| Compound | Space group | Case | Theory | Result |
|---|---|---|---|---|
| SrGa₂Ge₂ | P-3m1, trigonal | - | r2SCAN meta-GGA | colour CIELAB (L*) 74; colour CIELAB (a*) 4; colour CIELAB (b*) -8; colour CIELAB (C*) 9 |
| CaIn2Se4 | I422 | - | r2SCAN+rVV10 | energy above hull 73 meV/atom; cohesive energy 3.69 eV/atom; density 5.09 g/cm³ |
| Ca₂In₂S₅ | P-3m1, trigonal | - | HSE06 hybrid DFT | electronic permittivity 4.87; refractive index 2.21; birefringence 0.004; reflectance below the gap 0.141; electronic polarisability 30.2 Å³ per formula unit |
| Ba₆SbP₃ | P2₁/m, monoclinic | - | r2SCAN meta-GGA | bulk modulus 29 GPa |
| CrHfTaO6 | P42nm | at 300 K | r2SCAN+U | cubic forces at classical thermal displacements percent of harmonic 14; four phonon percent of heat carrying phonons scattering 6; tunnelling percent of conductivity 4 |
| La2NiRhGe6 | Amm2 | - | MACE-MPA-0 (machine-learned potential) | bulk modulus 97 GPa |
| AgPuCl₄ | C2/m, monoclinic | - | r2SCAN+rVV10 | electron density of states mass 25 m_e; effective density of conduction states at 300 K 3.1e+21 per cm³; distance to the next conduction band of its spin 0.19 eV; hole density of states mass 32 m_e; effective density of valence states at 300 K 4.5e+21 per cm³; distance to the next valence band of its spin 0.07 eV |
| Cs₃HIBr | P2₁/m, monoclinic | - | r2SCAN+rVV10 | electron density of states mass 0.73 m_e; effective density of conduction states at 300 K 1.6e+19 per cm³; distance to the next conduction band 0.11 eV; hole mass 5.6 m_e; hole density of states mass 12 m_e; effective density of valence states at 300 K 1e+21 per cm³ |
| TaNbWMo | P4mm | - | DFT (PBEsol) | resistivity times mean free path, ρλ (mean over directions) 7.066 10⁻¹⁶ Ω m²; resistivity times mean free path, ρλ (in the basal plane) 6.936 10⁻¹⁶ Ω m²; resistivity times mean free path, ρλ (along c) 7.342 10⁻¹⁶ Ω m²; Poisson's ratio (Hill average) 0.344; longitudinal speed of sound in a polycrystal 5.084 km/s; transverse speed of sound in a polycrystal 2.476 km/s |
| palladium(100) (Fm-3m) covered by Y₂BiO₂(001) (I4/mmm) | - | - | r2SCAN+rVV10 | work of separation 3.65 J/m²; shortest distance across 3.04 Å; contact potential -1.22 eV |
| Lu₂FeTiO₆ | P-1, triclinic | - | r2SCAN+U | electron density of states mass 6.1 m_e; effective density of conduction states at 300 K 3.8e+20 per cm³; distance to the next conduction band of its spin 0.00 eV; hole mass 19 m_e; hole density of states mass 17 m_e; effective density of valence states at 300 K 1.8e+21 per cm³ |
| tetragonal GeP | - | - | r2SCAN meta-GGA | shear modulus 58 GPa; Young's modulus 143 GPa |
| Mn3O5F | C2/m | - | r2SCAN+U | elastic constant (C11) 361 GPa; elastic constant (C12) 90.8 GPa; elastic constant (C13) 161 GPa; elastic constant (C22) 437 GPa; elastic constant (C23) 88.7 GPa; elastic constant (C33) 385 GPa |
| LuP3O9 | Cc | - | r2SCAN meta-GGA | computed non-polar reference's band gap 6.27 eV |
| Sr₄Pd₂Bi₅ | P2/m, monoclinic | - | r2SCAN+rVV10 | interband ε2 (0.5 eV) 56; interband ε2 (0.75 eV) 33; interband ε2 (1 eV) 29; interband ε2 (1.25 eV) 20; interband ε2 (1.5 eV) 15; interband ε2 (2 eV) 11 |
| TiCl3 | C2/c | - | HSE06 hybrid DFT | sizes of the largest moments within atomic spheres (Ti) 0.82 μB |